Ba4 Gd1 Mn3 O12 in #166
functional: r2SCAN+U
magnetic moment: 9.0 μB/formula unit